DFT results

formula, symmetry, method, V_zz(La) [×10²¹ V/m²], quadrupole asymmetry parameter for lanthanum, La quadrupolar coupling constant C_Q (absolute value) [MHz], La NQR frequency ν_NQR (highest line) [MHz], V_zz(In) [×10²¹ V/m²], quadrupole asymmetry parameter for indium
La2IrIn, "Cmcm, No. 63", r2SCAN, -6.78, 0.87, 33.7, 6.65, -15.8, 0.25